crystal  symmetry  system  functional  remark  result
orthorhombic As1 Ca1 Ga1  #62  -  r2SCAN meta-GGA  -  formation energy -0.9 eV per atom
Ga2TeSe  P63mc  sheet, 3 layers  r2SCAN+D3(BJ)  -  cleavage energy 0.3 J/m²
BaMgAgZn2  Imm2  -  r2SCAN meta-GGA  -  states at the Fermi level per eV per atom of its element (Ba 5d) 1.02; states at the Fermi level per eV per atom of its element (Ag 4d) 0.031; states at the Fermi level per eV per atom of its element (Zn 3d) 0.005
tetragonal praseodymium oxytelluride  #139  -  r2SCAN meta-GGA  -  mean Bader charge (Pr) 2.08 e; mean Bader charge (O) -1.40 e; mean Bader charge (Te) -1.36 e
hexagonal Al1 Be1 La3 S7  #173  temp. 300 K  r2SCAN meta-GGA  -  cubic forces at classical thermal displacements percent of harmonic 18; four phonon percent of heat carrying phonons scattering 5; tunnelling percent of conductivity 13
monoclinic Ca1 O6 Sb1 W1  #15  -  r2SCAN+U  has imaginary modes  most imaginary phonon frequency -88 cm-1; highest phonon frequency 731 cm-1; highest longitudinal phonon frequency at gamma 721 cm-1
trigonal lanthanum gallium silicate  #143  -  r2SCAN meta-GGA  -  bulk modulus 96 GPa
Heusler Fe$_{2}$TiSi  -  -  GW (G0W0 from r2SCAN)  -  quasiparticle weight at valence top 0.72; quasiparticle weight at conduction bottom 0.67
Cs2Ag2CaBr6  C2/m  -  r2SCAN+rVV10  -  electron density of states mass 0.40 m_e; effective density of conduction states at 300 K 6.3e+18 per cm³; distance to the next conduction band 1.29 eV; hole mass 1.3 m_e; hole density of states mass 1.8 m_e; effective density of valence states at 300 K 5.8e+19 per cm³
monoclinic Au2 Ce1 Eu1  #11  -  r2SCAN meta-GGA  -  field gradient Vzz (Eu) 7.54 ×10²¹ V/m²; field gradient's asymmetry (Eu) 0.82; quadrupole coupling size (Eu) 165 MHz; highest NQR line (Eu) 44.8 MHz
orthorhombic Cu2 O3 Sn1  #44  (051) face, outermost layer O, subsurface SnO and, on the other side, outermost layer CuO, subsurface Cu  r2SCAN meta-GGA  -  mean surface energy 0.44 J/m²; mean tensile surface stress averaged over directions 0.7 N/m
orthorhombic Ba2 Hf1 S1 Se3  #71  -  r2SCAN+rVV10 and r2SCAN  -  electron Frohlich coupling 1.57; electron polaron binding 40 meV; electron polaron mass 0.43 m_e; hole Frohlich coupling 2.68; hole polaron binding 69 meV; hole polaron mass 1.8 m_e